Calculated properties

Compound	Space group	Theory	Result
TiB3N4	Pm	DFT-LDA	cell volume 60.20 Å³; number of formula units Z 1
Na2YIO6	P21/c	r2SCAN meta-GGA	cell volume 250.2 Å³; number of atoms in the cell 20
La3GeI5	P21/m	HSE06+D3	cell volume 683.8 Å³; number of formula units Z 2
LiLuAu2Cl6	P-1	r2SCAN meta-GGA	cell volume 526.2 Å³; number of formula units Z 2; volume per atom 26.31 Å³
CdZn7O8	Amm2	GGA-PBEsol	cell volume (32 atoms) 391.1 Å³; volume per atom 12.22 Å³
Y2SbTe	C2/m	GAM	cell volume 244.2 Å³; number of formula units Z 2; volume per atom 30.52 Å³
zinc-blende BAs	-	GGA-PBE	cell volume (Z = 4) 111.4 Å³; volume per atom 13.92 Å³
HfTe6	No. 12	r2SCAN+D4	cell volume (Z = 4) 931.3 Å³
ordered Cd0.5Zn0.5Te	No. 8	HSE06 hybrid DFT	cell volume 512.5 Å³; number of atoms in the cell 16
Cd6S2SeTe3	P3m1	GGA-PBEsol	cell volume 355.4 Å³; number of formula units Z 1
CdReCO6	No. 2	r2SCAN meta-GGA	cell volume (Z = 2) 272.5 Å³
MnAg3	No. 65	r2SCAN meta-GGA	cell volume 135.8 Å³; number of atoms in the cell 8
Ag8In	No. 139	GGA-PBEsol	cell volume (18 atoms) 308.3 Å³; volume per atom 17.13 Å³
Sc2Ga3AlN6	No. 65	GGA-PBEsol	cell volume 238.4 Å³; number of atoms in the cell 24
La2CoMoO6	No. 14	r2SCAN+U	cell volume 257.2 Å³; number of formula units Z 2
tetragonal SrZrO3	-	CHGNet 0.3.0 (machine-learned potential)	cell volume (20 atoms) 287.6 Å³
In3GaBi4	No. 121	r2SCAN+D3(BJ)-ATM	cell volume 581.1 Å³; number of formula units Z 2
Cd2FeGe2O7	No. 113	PBE+U	cell volume 341.0 Å³; number of formula units Z 2; volume per atom 14.21 Å³
LiCu4Cd10Ga5S20	No. 82	r2SCAN meta-GGA	cell volume 1750 Å³; number of atoms in the cell 80; volume per atom 21.88 Å³
W4GeSi7	No. 99	HSE12s+SOC	cell volume 161.7 Å³; number of formula units Z 1
L21 Ru2MnGe	-	GGA-PBEsol	cell volume (Z = 4) 208.3 Å³; volume per atom 13.02 Å³
K4Mg3NiF12	No. 229	r2SCAN meta-GGA	cell volume (40 atoms) 503.5 Å³
AgGaOSe	No. 6	GGA-PBEsol	cell volume 146.3 Å³; number of formula units Z 2
MoNiP	P-62m	r2SCAN meta-GGA	cell volume (9 atoms) 109.2 Å³
InTaO2	P63/mmc	r2SCAN+rVV10	cell volume (Z = 2) 108.0 Å³
Mg4RhAg	P4/mmm	HSE06 hybrid DFT	cell volume (6 atoms) 108.9 Å³
brezinaite (Cr3S4)	No. 12	r2SCAN meta-GGA	cell volume 241.9 Å³; number of formula units Z 2
Tl2Ga2SeTe3	No. 63	GGA-PBE	cell volume (32 atoms) 1001 Å³
AgRuAu2	I-4m2	HSE12s	cell volume 137.6 Å³; number of formula units Z 2
Sc2ZrWRu4	No. 166	DFT-LDA	cell volume (hexagonal axes, 24 atoms) 368.2 Å³; volume per atom 15.34 Å³
Zr2Te3I	P21/m	r2SCAN+rVV10	cell volume (Z = 2) 378.5 Å³
Ta2V4FeIr	No. 6	PET-OMat-S (machine-learned potential)	cell volume (Z = 1) 115.6 Å³; volume per atom 14.45 Å³